Calculated properties

Q: What does r²SCAN give for Pt substituting for Ni at the NiSi(100)/Si(111) interface (at a coverage of 1.3 × 10¹⁴ atoms cm⁻²) (remark: an idealized interface; this method failed its lab check)?
A: The electron barrier change due to interface doping, Φ$_{Bn}$(doped) − Φ$_{Bn}$(clean) is 0.00 eV.

Q: What does r²SCAN give for B in place of Si at the interface of ZrSi(001) on Si(111) (0.49×10¹⁴ per cm²) (remark: a nearly equal site gives another shift; an idealized interface; this method failed its lab check)?
A: The electron barrier change due to interface doping, Φ$_{Bn}$(doped) − Φ$_{Bn}$(clean) is 0.12 eV.